Task: estimate the r2SCANh+SOC result for rhombohedral Cd₂Zn₅S₅Te₂ [R3m].
Answer: cell volume V (hexagonal axes, 42 atoms) 993.9 Å³

Task: estimate the r²SCAN result for Cs2HgBr [Cmcm].
Answer: cell volume V 817.9 Å³ and number of formula units Z 4

Task: estimate the HSE06 result for orthorhombic LaCuPt₂Zn₂ [Cccm].
Answer: cell volume V (24 atoms) 424.0 Å³

Q: What does PET-OMat-S (machine-learned potential) give for monoclinic CaMgLa₄Se₂S₄ [Pm]?
A: The cell volume V (Z = 1) is 299.5 Å³.

Task: estimate the r2SCAN+U result for monoclinic FeClO₂ [P2/c].
Answer: cell volume V (Z = 2) 100.1 Å³

Task: estimate the GFN1-xTB (tight binding) result for W2Mo2Se7Te [Pm].
Answer: cell volume V 232.6 Å³ and number of formula units Z 1

Q: What does PBE+U give for triclinic BaCoP₂O₇ [P1̄]?
A: The cell volume V (22 atoms) is 301.4 Å³.

Task: estimate the r2SCAN+D3(BJ) result for monoclinic ScTeBr [C2/m].
Answer: cell volume V (Z = 4) 419.4 Å³

Q: What does r²SCAN give for orthorhombic Mg₂Sc₂O₅ [Cmcm]?
A: The cell volume V is 374.4 Å³, the number of formula units Z is 4 and the volume per atom is 10.40 Å³.

Q: What does r2SCAN+rVV10 give for orthorhombic KAlS₂ [P2₁2₁2₁]?
A: The cell volume V (16 atoms) is 389.9 Å³.

Q: What does WC give for zinc-blende hafnium carbide [F4̄3m]?
A: The cell volume V is 125.1 Å³, the number of formula units Z is 4 and the volume per atom is 15.64 Å³.

Q: What does r²SCAN give for rhombohedral BaB₂TeO₆ [R3̄]?
A: The cell volume V (hexagonal axes, 30 atoms) is 415.2 Å³ and the volume per atom is 13.84 Å³.

Q: What does r2SCAN+D3(BJ) give for Sn4Ta4TeSe3 [I4mm]?
A: The cell volume V is 553.1 Å³ and the number of atoms in the cell is 24.

Q: What does GGA-PBEsol give for CsCl-type SmCd?
A: The cell volume V is 55.43 Å³ and the number of formula units Z is 1.

Task: estimate the PET-OMAD-S (machine-learned potential) result for cubic AgCu₂Al [F4̄3m].
Answer: cell volume V 215.2 Å³ and number of atoms in the cell 16

Task: estimate the GGA-PBEsol result for tetragonal perovskite SZO.
Answer: cell volume V 274.9 Å³ and number of atoms in the cell 20

Q: What does rSCAN give for trigonal MgHgO₂ [P3m1]?
A: The cell volume V is 57.51 Å³ and the number of formula units Z is 1.

Task: estimate the GAM result for Co2Pd5Cu [I4/mmm].
Answer: cell volume V (16 atoms) 234.3 Å³

Task: estimate the LDA result for hexagonal CdIn₂HfO₆ [P6̄m2].
Answer: cell volume V 132.7 Å³ and number of atoms in the cell 10

Q: What does r²SCAN give for orthorhombic LuPtGa [Pnma]?
A: The cell volume V is 222.4 Å³, the number of formula units Z is 4 and the volume per atom is 18.53 Å³.

Task: estimate the r²SCAN result for monoclinic Pb₄Cd₂Se₃Te₃ [Cm].
Answer: cell volume V 716.1 Å³, number of formula units Z 2 and volume per atom 29.84 Å³

Task: estimate the MACE-MPA-0 (a learned potential that was trained on PBE), at its own relaxed structure and not DFT's result for L12 PdCu₃ [Pm3̄m].
Answer: cell volume V 51.64 Å³ and number of formula units Z 1

Task: estimate the GGA-PBEsol result for aluminum arsenide.
Answer: cell volume V (8 atoms) 183.4 Å³

Q: What does PET-OMat-S (machine-learned potential) give for monoclinic In₂Al₂N₃Sb [Pm]?
A: The cell volume V is 136.2 Å³ and the number of atoms in the cell is 8.

Q: What does r²SCAN give for KLaF4 [Cm]?
A: The cell volume V is 556.6 Å³ and the number of atoms in the cell is 36.

Q: What does r²SCAN give for Ta7W [R-3m]?
A: The cell volume V (hexagonal axes, Z = 6) is 851.0 Å³.

Q: What does GGA-PBE give for rhombohedral RbKSi₂H₆ [R3̄m]?
A: The cell volume V (hexagonal axes) is 609.6 Å³ and the number of formula units Z is 3.

Task: estimate the HSE06 result for FeSbO4 [P-421m].
Answer: cell volume V 132.0 Å³, number of formula units Z 2 and volume per atom 11.00 Å³

Q: What does SevenNet-l3i5 (machine-learned potential) give for trigonal YZrSbO₆ [P312]?
A: The cell volume V is 123.8 Å³ and the number of atoms in the cell is 9.

Task: estimate the r2SCAN+U+rVV10 result for trigonal Tl₃Mn₂PdCl₉ [P3̄m1].
Answer: cell volume V (Z = 1) 367.2 Å³

Task: estimate the r²SCAN result for monoclinic Sr₂PdNiAs₄ [Pm].
Answer: cell volume V 168.7 Å³ and number of formula units Z 1

Q: What does r²SCAN give for monoclinic Y₅Ir₂O₁₂ [C2/m] (remark: doubtful)?
A: The cell volume V (Z = 2) is 503.1 Å³.